| Compound | Symmetry | Functional | Result |
|---|---|---|---|
| SnPbLa6 | Fm-3m | r2SCAN | cell volume 1043 Å³; number of atoms in the cell 32; volume per atom 32.58 Å³ |
| Cs2BaCaH6 | Fm-3m | r2SCAN | cell volume 922.8 Å³; number of atoms in the cell 40 |
| VTlGdO4 | Pnma | PBE+U | cell volume (Z = 4) 427.8 Å³ |
| NaSbF6 | R-3 | HSE06 | cell volume (hexagonal axes) 424.1 Å³; number of formula units Z 3 |